DFT results

Tl-Ga compound TlGa2 [#139] | PBEsol | E_form 0.1 eV atom⁻¹
francium plutonium chloride Fr2PuCl6 [#164] | r²SCAN+rVV10 | E_form -2.3 eV atom⁻¹
tetragonal KN3 [#140] | RPBE | E_form 0.0 eV atom⁻¹; vs experiment: formation enthalpy = -0.33 kcal/mol
calcium zinc phosphide CaZnP [#12] | r²SCAN | E_form -0.9 eV atom⁻¹